{"compound": "titanite (calcium titanium silicate)", "space_group": "C2/c", "method": "r2SCAN, under hydrostatic pressure", "bulk modulus under hydrostatic pressure [GPa]": 132}
{"compound": "tetragonal Na5Ag2Cl7", "space_group": "I4/mmm", "method": "r2SCAN+rVV10, under hydrostatic pressure", "bulk modulus under hydrostatic pressure [GPa]": 35}